HSEsol gives the (110) surface of Ta₄Ru₃Al (P4/mmm, No. 123) (6.3 Å film) a density of states within about 0.2 eV of the Fermi level of 0.494 states/eV per atom.
GGA-PBEsol predicts that Tl₄CsH₅ (R-3m, No. 166) has a density of states within about 0.2 eV of the Fermi level of 0.139 states/eV per atom.
LDA predicts that ZrIn₂Ga (I4/mmm, No. 139) has a density of states within about 0.2 eV of the Fermi level of 0.291 states/eV per atom and a mean Fermi velocity of 7.368 10⁵ m/s.
EV93 gives TaSnS₃Se (Pm, No. 6) a density of states within about 0.2 eV of the Fermi level of 0.408 states/eV per atom.
r²SCAN gives Ir₃Si₂ (P-3m1, No. 164) (-1% biaxial strain in the (0001) plane) a density of states within about 0.2 eV of the Fermi level of 0.194 states/eV per atom, an energy relative to the unstrained cell of 3.117 meV/atom and a mean in-plane stress, positive in tension of -3.562 GPa.
WC gives Fe₅Ni (P4/mmm, No. 123) (+3% uniaxial strain along [001]) (remark: not the ground state) a density of states within about 0.2 eV of the Fermi level of 0.852 states/eV per atom, a spin polarisation near the Fermi level of -22.25 % and a largest spin moment on one atom of 2.481 μB.
LDA gives PtCoO₂ (R-3m, No. 166) a density of states within about 0.2 eV of the Fermi level of 0.174 states/eV per atom and a mean Fermi velocity of 5.971 10⁵ m/s.
LDA predicts that Ti₃Ir₂NiZn₃ (P-62m, No. 189) (remark: doubtful: the average over energy may be far from the value at the Fermi level itself, and can even change the other way) has a density of states within about 0.2 eV of the Fermi level of 0.774 states/eV per atom.
SCAN predicts that TaN (P6₃/mmc, No. 194) (at 1.5 GPa) has a density of states within about 0.2 eV of the Fermi level of 0.246 states/eV per atom and a mean Fermi velocity of 4.980 10⁵ m/s.
HSE predicts that Hf₄PtGa (I422, No. 97) has a density of states within about 0.2 eV of the Fermi level of 0.653 states/eV per atom.
optPBE-vdW predicts that a (001) film of Pd₂Au₅Ag₂ (about 8 Å thick (on the ordered crystal's own axes), with Hg for the outermost Au) has a density of states within about 0.2 eV of the Fermi level of 0.302 states/eV per atom.
N12 gives Cr₂TaMoC₄ (Pmm2, No. 25) (+1.5% uniaxial strain along [010]) a density of states within about 0.2 eV of the Fermi level of 0.500 states/eV per atom.
r²SCAN predicts that ScInGe (Cmcm) has a density of states within about 0.2 eV of the Fermi level of 0.321 states/eV per atom, a shear modulus (Hill average) of 35.31 GPa, a Young's modulus (Hill average) of 91.70 GPa, a Poisson's ratio (Hill average) of 0.299, a longitudinal speed of sound in a polycrystal of 4.460 km/s and a transverse speed of sound in a polycrystal of 2.390 km/s.
HSE gives the (110) surface of Co₃CuAl₄ (P4/mmm, No. 123) (10.0 Å film) a density of states within about 0.2 eV of the Fermi level of 0.265 states/eV per atom.
TPSS gives NbPd₅Zn (P4/mmm, No. 123) a density of states within about 0.2 eV of the Fermi level of 0.200 states/eV per atom.
WC gives RuO₂ (C2/m, No. 12) (+1% biaxial strain in the (001) plane, other dimensions held) a density of states within about 0.2 eV of the Fermi level of 0.559 states/eV per atom.
r²SCAN predicts that ZrIrCu (Cmcm, No. 63) (at 15 GPa) has a density of states within about 0.2 eV of the Fermi level of 0.531 states/eV per atom.
LDA gives BaPdBi2 (Cmcm) (on the lattice of BaNiBi2) a density of states within about 0.2 eV of the Fermi level of 0.284 states/eV per atom.
LDA predicts that Ag₇Cu (Fm-3m, No. 225) has a density of states within about 0.2 eV of the Fermi level of 0.275 states/eV per atom.
r²SCAN-L predicts that ZrS (P4/nmm, No. 129) has a density of states within about 0.2 eV of the Fermi level of 0.678 states/eV per atom and a mean Fermi velocity of 4.521 10⁵ m/s.
TM predicts that YTaN₂ (P6₃/mmc, No. 194) (on the lattice of ScTaN2) has a density of states within about 0.2 eV of the Fermi level of 0.034 states/eV per atom.
r²SCAN predicts that LaAgSi (I-4m2, No. 119) has a density of states within about 0.2 eV of the Fermi level of 0.666 states/eV per atom, a Drude plasma energy (mean over directions) of 2.630 eV, a Drude plasma energy (in the basal plane) of 2.967 eV, a Drude plasma energy (along c) of 1.772 eV, a resistivity times mean free path, ρλ (mean over directions) of 23.79 10⁻¹⁶ Ω m² and a resistivity times mean free path, ρλ (in the basal plane) of 18.78 10⁻¹⁶ Ω m².
r²SCAN predicts that ZrV₂C₂ (Immm, No. 71) (on the lattice of ZrNb2C2) has a density of states within about 0.2 eV of the Fermi level of 0.448 states/eV per atom.
r²SCAN gives SrCd₃Ga₂ (P6/mmm, No. 191) (on the lattice of SrAg3Ga2) a density of states within about 0.2 eV of the Fermi level of 0.272 states/eV per atom.
SOGGA predicts that BaAu₂Sn₂ (I4/mmm, No. 139) has a density of states within about 0.2 eV of the Fermi level of 0.439 states/eV per atom.
GGA-PBEsol predicts that CaMg₃La₂Pt₄ (C222, No. 21) has a density of states within about 0.2 eV of the Fermi level of 0.513 states/eV per atom.
optPBE-vdW predicts that the (10-10) surface of ScHfP₂ (R-3m, No. 166) (10.6 Å film) has a density of states within about 0.2 eV of the Fermi level of 0.524 states/eV per atom.
revTPSS gives Hf₂ZnN (P6₃/mmc, No. 194) a density of states within about 0.2 eV of the Fermi level of 0.393 states/eV per atom.
HSE predicts that TiZnAl (P63/mmc) (-1% uniaxial strain along [1-100]) (remark: doubtful) has a density of states within about 0.2 eV of the Fermi level of 0.212 states/eV per atom.
HSE gives a (001) film of TiRh (about 8 Å thick, with Ni for the outermost Rh) a density of states within about 0.2 eV of the Fermi level of 0.442 states/eV per atom.
rVV10 predicts that the (0001) surface of Nb₄Mo₃Ru₂ (P-3m1, No. 164) (8.2 Å film) has a density of states within about 0.2 eV of the Fermi level of 1.057 states/eV per atom.
GGA-PBEsol gives HfTaTi₂N₂ (Pm, No. 6) a density of states within about 0.2 eV of the Fermi level of 0.453 states/eV per atom, a shear modulus (Hill average) of 121.1 GPa, a Young's modulus (Hill average) of 307.7 GPa, a Drude plasma energy (mean over directions) of 3.256 eV, a resistivity times mean free path, ρλ (mean over directions) of 16.84 10⁻¹⁶ Ω m² and a Poisson's ratio (Hill average) of 0.271.